{"formula": "(Bi0.9335B0.0665)2Te3", "sg": "#166", "case": "statistically disordered mixed crystal", "xc": "r2SCAN+rVV10", "remark": "The cell didn't keep the structure that is given, since its atoms moved up to 1.2 Å from their sites, so its values are those of a distorted form", "alloy formation energy relative to the end members [meV/atom]": -4.9, "ΔH_mix/[x(1 − x)] [eV per shared site]": -0.195, "density [g/cm3]": 7.39, "(V − V_Vegard)/V_Vegard [%]": 2.4}
{"formula": "Nb0.5Hf0.5B2", "sg": "#191", "case": "statistically disordered mixed crystal", "xc": "DFT (r2SCAN)", "alloy formation energy relative to the end members [meV/atom]": 0.0, "ΔH_mix/[x(1 − x)] [eV per shared site]": 0.000, "density [g/cm3]": 9.13, "(V − V_Vegard)/V_Vegard [%]": -0.1}
{"formula": "Zn0.75Cr0.25O", "sg": "P63/mmc", "case": "random alloy", "xc": "DFT (r2SCAN)", "alloy formation energy relative to the end members [meV/atom]": 41.3, "ΔH_mix/[x(1 − x)] [eV per shared site]": 0.440, "net magnetic spin moment μ_spin [μB/atom]": 0.00, "density [g/cm3]": 5.71, "(V − V_Vegard)/V_Vegard [%]": -1.9}
{"formula": "Y0.125Bi0.875VO4", "sg": "#141", "case": "statistically disordered mixed crystal", "xc": "DFT (r2SCAN)", "alloy formation energy relative to the end members [meV/atom]": 1.2, "ΔH_mix/[x(1 − x)] [eV per shared site]": 0.067, "density [g/cm3]": 6.03, "(V − V_Vegard)/V_Vegard [%]": 0.0}